- CaNiAl9 [P6_3/mmc, #194]: r2SCAN meta-GGA cell volume 386.8 Å³, number of formula units Z 2
- HfCu6Zn5 [Cmmm, #65]: r2SCAN meta-GGA cell volume (24 atoms) 316.8 Å³
- Sc4Mg5Co2 [P2/m]: r2SCAN meta-GGA cell volume (Z = 1) 233.1 Å³, volume per atom 21.19 Å³
- SrTe (strontium telluride) [P6_3/mmc, #194]: PET-MAD-S 1.6 (machine-learned potential) cell volume 151.8 Å³, number of atoms in the cell 4
- Pt2PdAl [Fmmm, #69]: optB88-vdW cell volume (Z = 8) 482.1 Å³
- LaAlSeS [Pm, #6]: r2SCAN meta-GGA cell volume (Z = 1) 95.65 Å³
- PdF2-type magnesium fluoride: GGA-PBEsol cell volume 120.6 Å³, number of formula units Z 4, volume per atom 10.05 Å³
- As (arsenic) [C2/m, #12]: PET-OMat-S (machine-learned potential) cell volume (2 atoms) 40.76 Å³